[r²SCAN] SrMgF4 (Cmc21) (remark: signs depend on the cell's orientation): Pockels coefficient r42 = 1.91 pm/V, Pockels coefficient r13 = -0.53 pm/V, Pockels coefficient r33 = -0.49 pm/V, Pockels coefficient r51 = 0.20 pm/V, Pockels coefficient r23 = 0.17 pm/V
[r²SCAN] TiFeCo2Ir2Ga2 (P-4m2): d(log moment)/d(log volume) = 0.63, hydrostatic bulk modulus = 212 GPa
[r²SCAN] VxMn1−xB2 (x = 0.25) (P6/mmm), statistically disordered mixed crystal: average magnitude of the local Mn spin moment (atomic spheres) = 2.86 Bohr magnetons, average magnitude of the local V spin moment (atomic spheres) = 0.67 Bohr magnetons
[r²SCAN] K3AlF6 (Fm-3m): elastic modulus c11 = 106 GPa, elastic modulus c12 = 16.5 GPa, elastic modulus c44 = 4.5 GPa
[r2SCAN with HSE06 band edges] gallium arsenide (001) with a tantalum carbide overlayer (remark: this method failed a lab check: a barrier's change between two contacts on one III–V crystal; this method failed a lab check: a barrier's change between two nitrides or other such compounds on Si or Ge): n-SBH = 0.447 eV, p-SBH = 0.778 eV
[r2SCAN+rVV10] K3AgAu2Cl9 (P-3m1): 4d-projected local density of states at the Fermi level per eV per silver atom = 0.21, 5d-projected local density of states at the Fermi level per eV per gold atom = 0.34, 3p-projected local density of states at the Fermi level per eV per chlorine atom = 0.14
[r2SCAN + spin-orbit coupling] C10H5ClF2N2OS (P-1): r²SCAN energy gap with spin-orbit interaction = 2.90 eV
[r²SCAN] CeIr2Si (I41/amd), (1 0 1) facet, Ce-terminated, with Ir, Si, Ir and Ce beneath: surface relaxation Δz of the outer Ce atoms (relative to the slab center, outward positive) = -0.12 Å